{"compound": "AgSe₃I", "space_group": "Pmna", "method": "r2SCAN+rVV10", "vibrational entropy (50 K) [J/(mol K)]": 53.0, "vibrational entropy (100 K) [J/(mol K)]": 110.0, "vibrational entropy (200 K) [J/(mol K)]": 184.5, "vibrational entropy (298 K) [J/(mol K)]": 232.0, "vibrational entropy (600 K) [J/(mol K)]": 317.5, "vibrational entropy (1000 K) [J/(mol K)]": 381.0}
{"compound": "non-crystalline Hf₀.₅₂Ba₀.₄₈O₁.₅₂", "method": "r2SCAN+rVV10", "remark": "a learned potential made the glass", "vibrational entropy at 300 K [k_B per atom]": 3.14, "zero-point energy [meV/atom]": 55.3}
{"compound": "HfV6P4", "space_group": "P-6m2", "method": "PBEsol+DMFT", "electronic heat capacity coefficient γ [mJ/(mol K²)]": 42.55}
{"compound": "HgCu₂GeTeSe₃", "space_group": "Cm", "method": "r2SCAN+rVV10", "isochoric heat capacity (50 K) [J/(mol K)]": 83.2, "isochoric heat capacity (100 K) [J/(mol K)]": 144.0, "isochoric heat capacity (200 K) [J/(mol K)]": 181.6, "isochoric heat capacity (298 K) [J/(mol K)]": 191.2, "isochoric heat capacity (600 K) [J/(mol K)]": 197.6, "isochoric heat capacity (1000 K) [J/(mol K)]": 198.4}
{"compound": "Ni₃YLa", "space_group": "Cmcm", "method": "r²SCAN", "energy above hull [meV/atom]": 23, "cohesive energy [eV/atom]": 4.71, "states at Fermi level [per eV per atom]": 0.83, "unenhanced Sommerfeld coefficient [mJ/(mol K²)]": 9.80, "density [g/cm³]": 6.90}
{"compound": "non-crystalline Se₀.₅₅Sb₀.₂₇As₀.₁₈", "method": "r2SCAN+rVV10", "remark": "a learned potential made the glass", "vibrational entropy at 300 K [k_B per atom]": 5.28, "zero-point energy [meV/atom]": 23.2}
{"compound": "Zn₇La₂Ge", "space_group": "P4̄m2", "method": "r²SCAN", "energy above hull [meV/atom]": 51, "cohesive energy [eV/atom]": 2.63, "states at Fermi level [per eV per atom]": 0.41, "unenhanced Sommerfeld coefficient [mJ/(mol K²)]": 9.6, "density [g/cm³]": 6.94}
{"compound": "Co₂PS₃", "space_group": "P2₁", "method": "r²SCAN", "energy above hull [meV/atom]": 36, "cohesive energy [eV/atom]": 4.12, "states at Fermi level [per eV per atom]": 0.22, "unenhanced Sommerfeld coefficient [mJ/(mol K²)]": 3.12, "density [g/cm³]": 4.99}
{"compound": "Co5Ni4Ir", "space_group": "P1", "method": "r²SCAN", "energy above hull [meV/atom]": 22, "cohesive energy [eV/atom]": 4.94, "states at Fermi level [per eV per atom]": 0.74, "unenhanced Sommerfeld coefficient [mJ/(mol K²)]": 17.6, "density [g/cm³]": 10.81, "formation energy with spin-orbit coupling [eV/atom]": -0.001}
{"compound": "Ir₆YbSi₄", "space_group": "P6̄m2", "method": "r²SCAN", "energy above hull [meV/atom]": 0.0, "cohesive energy [eV/atom]": 6.63, "states at Fermi level [per eV per atom]": 0.67, "unenhanced Sommerfeld coefficient [mJ/(mol K²)]": 17.5, "density [g/cm³]": 14.86, "formation energy with spin-orbit coupling [eV/atom]": -0.844}
{"compound": "HgK₂Rb₂Sb₂", "space_group": "R3̄m", "method": "r2SCAN+rVV10", "vibrational entropy (50 K) [J/(mol K)]": 95.2, "vibrational entropy (100 K) [J/(mol K)]": 191.1, "vibrational entropy (200 K) [J/(mol K)]": 303.8, "vibrational entropy (298 K) [J/(mol K)]": 372.4, "vibrational entropy (600 K) [J/(mol K)]": 493.5, "vibrational entropy (1000 K) [J/(mol K)]": 582.4}
{"compound": "ZrHf₃Sc₄", "space_group": "C2/m", "method": "r²SCAN", "energy above hull [meV/atom]": 74, "cohesive energy [eV/atom]": 5.04, "states at Fermi level [per eV per atom]": 1.37, "unenhanced Sommerfeld coefficient [mJ/(mol K²)]": 25.76, "density [g/cm³]": 7.16, "formation energy with spin-orbit coupling [eV/atom]": 0.061}
{"compound": "Au₄Mg₅Ge", "space_group": "P4/mmm", "method": "r²SCAN", "energy above hull [meV/atom]": 46, "cohesive energy [eV/atom]": 3.11, "states at Fermi level [per eV per atom]": 0.26, "unenhanced Sommerfeld coefficient [mJ/(mol K²)]": 6.1, "density [g/cm³]": 9.17, "formation energy with spin-orbit coupling [eV/atom]": -0.502}
{"compound": "Hf2MoSiC4", "space_group": "P3m1", "system": "+2.25% uniaxial strain along [1-100], other dimensions held", "method": "PBEsol+DMFT", "electronic heat capacity coefficient γ [mJ/(mol K²)]": 5.856}
{"compound": "Pt₂Ta₃Ti₃", "space_group": "Pmm2", "method": "r²SCAN", "energy above hull [meV/atom]": 0.0, "cohesive energy [eV/atom]": 6.78, "states at Fermi level [per eV per atom]": 0.45, "unenhanced Sommerfeld coefficient [mJ/(mol K²)]": 8.48, "density [g/cm³]": 13.53, "formation energy with spin-orbit coupling [eV/atom]": -0.631}
{"compound": "Bi₂PtSr₃", "space_group": "Pnma", "method": "r2SCAN+rVV10", "energy above hull [meV/atom]": 40, "cohesive energy [eV/atom]": 3.86, "states at Fermi level [per eV per atom]": 0.03, "unenhanced Sommerfeld coefficient [mJ/(mol K²)]": 0.48, "density [g/cm³]": 7.39, "formation energy with spin-orbit coupling [eV/atom]": -0.982}
{"compound": "CuRhRaH₆", "space_group": "P6₃/m", "method": "PET-MAD, harmonic, at constant volume, on a structure that the potential relaxed and DFT didn't", "harmonic heat capacity at 298 K by a learned potential [J/(mol K)]": 117.0}
{"compound": "PtK₂Te₂", "space_group": "Cmc2₁", "method": "r2SCAN+rVV10, harmonic, at constant volume", "harmonic heat capacity at 298 K by r2SCAN [J/(mol K)]": 121.5}
{"compound": "Y2TiPd6", "space_group": "P6/mmm", "method": "PBEsol+DMFT", "electronic heat capacity coefficient γ [mJ/(mol K²)]": 15.165}
{"compound": "AlLu₃O₆", "space_group": "R3̄", "method": "r²SCAN", "isochoric heat capacity (50 K) [J/(mol K)]": 29, "isochoric heat capacity (100 K) [J/(mol K)]": 75, "isochoric heat capacity (200 K) [J/(mol K)]": 151, "isochoric heat capacity (298 K) [J/(mol K)]": 192, "isochoric heat capacity (600 K) [J/(mol K)]": 232, "isochoric heat capacity (1000 K) [J/(mol K)]": 243}
{"compound": "WYGe₃", "space_group": "P6₃/mmc", "method": "r²SCAN", "energy above hull [meV/atom]": 181, "cohesive energy [eV/atom]": 4.98, "states at Fermi level [per eV per atom]": 0.24, "unenhanced Sommerfeld coefficient [mJ/(mol K²)]": 2.75, "density [g/cm³]": 8.62, "formation energy with spin-orbit coupling [eV/atom]": -0.223}
{"compound": "NbAg2Au8", "space_group": "C2/m", "method": "r²SCAN", "energy above hull [meV/atom]": 34, "cohesive energy [eV/atom]": 3.65, "states at Fermi level [per eV per atom]": 0.32, "unenhanced Sommerfeld coefficient [mJ/(mol K²)]": 8.2, "density [g/cm³]": 16.33, "formation energy with spin-orbit coupling [eV/atom]": -0.067}
{"compound": "Bi₂ZnCa", "space_group": "P4/nmm", "method": "r2SCAN+rVV10, harmonic, at constant volume", "harmonic heat capacity at 298 K by r2SCAN [J/(mol K)]": 97.6}
{"compound": "Zn₆AuPd₅", "space_group": "Cmmm", "method": "r²SCAN", "energy above hull [meV/atom]": 4, "cohesive energy [eV/atom]": 3.26, "states at Fermi level [per eV per atom]": 0.23, "unenhanced Sommerfeld coefficient [mJ/(mol K²)]": 6.5, "density [g/cm³]": 10.93, "formation energy with spin-orbit coupling [eV/atom]": -0.531}
{"compound": "magnesium oxide (MgO)", "space_group": "F4̄3m", "method": "r2SCAN, harmonic", "ratio of the lowest phonon gap's upper edge to its lower (1 if there is no gap) by r2SCAN": 1.02, "zero-point energy by r2SCAN [meV per atom]": 75.7, "vibrational entropy at 298 K by r2SCAN [J/(mol K)]": 29.0, "measured": "MgO (periclase, Fm-3m): standard entropy = 6.5 cal/(mol K) (298 K)"}
{"compound": "non-crystalline Te₀.₈₇Ge₀.₁₃", "method": "r2SCAN+rVV10", "remark": "a learned potential made the glass", "vibrational entropy at 300 K [k_B per atom]": 6.05, "zero-point energy [meV/atom]": 17.8}
{"compound": "Mg3AlB8", "space_group": "P6/mmm", "method": "r²SCAN", "lowest optical phonon at the zone centre (negative if imaginary) [cm⁻¹]": 113.6, "mean linear thermal expansion coefficient at 300 K [10⁻⁶/K]": 8.637, "mean Grüneisen parameter at 300 K": 1.448, "heat capacity at constant pressure at 300 K [J/(mol K)]": 194.2, "entropy at 298.15 K [J/(mol K)]": 148.1}
{"compound": "Pt₁₂Rh₃Mn", "space_group": "P4/mmm", "method": "r²SCAN", "energy above hull [meV/atom]": 15, "cohesive energy [eV/atom]": 5.62, "states at Fermi level [per eV per atom]": 1.32, "unenhanced Sommerfeld coefficient [mJ/(mol K²)]": 49.6, "density [g/cm³]": 18.77, "formation energy with spin-orbit coupling [eV/atom]": -0.135}
{"compound": "Sn₄La₃Sr₂", "space_group": "P2₁/c", "method": "r²SCAN", "energy above hull [meV/atom]": 0.0, "cohesive energy [eV/atom]": 4.03, "states at Fermi level [per eV per atom]": 0.34, "unenhanced Sommerfeld coefficient [mJ/(mol K²)]": 7.29, "density [g/cm³]": 5.64, "formation energy with spin-orbit coupling [eV/atom]": -0.874}
{"compound": "Cu₄ScY₃", "space_group": "P4/mmm", "method": "r²SCAN", "energy above hull [meV/atom]": 23, "cohesive energy [eV/atom]": 4.22, "states at Fermi level [per eV per atom]": 0.56, "unenhanced Sommerfeld coefficient [mJ/(mol K²)]": 10.64, "density [g/cm³]": 5.94}
{"compound": "Sn₄NiCoY₂", "space_group": "Pm", "method": "r²SCAN", "energy above hull [meV/atom]": 72, "cohesive energy [eV/atom]": 4.30, "states at Fermi level [per eV per atom]": 0.28, "unenhanced Sommerfeld coefficient [mJ/(mol K²)]": 5.36, "density [g/cm³]": 7.26, "formation energy with spin-orbit coupling [eV/atom]": -0.468}
{"compound": "ZnMnZr₂", "space_group": "P4/mmm", "system": "P = 5 GPa", "method": "PBEsol+DMFT", "electronic heat capacity coefficient γ [mJ/(mol K²)]": 10.516}